When the (010) surface of V2Rh2Ge9 (space group Imm2) is calculated with r2SCAN, the surface energy per unit area is 1.4 J m-2.
When the (02-21) surface of Cu2Mg5Cd3I18 (space group P321) is calculated with r2SCAN+rVV10 (remark: perhaps lowered by a distortion), the surface energy per unit area is 0.2 J m-2.
When the (110) surface of Cu2GeTeSe2 (space group Cc) is calculated with r2SCAN+rVV10, the surface energy per unit area is 0.5 J m-2.
We ran r2SCAN on the (10-10) surface of MoPd5 (space group P-62m) (12.4 Å film) and found that its surface energy per unit area is 1.9 J m-2.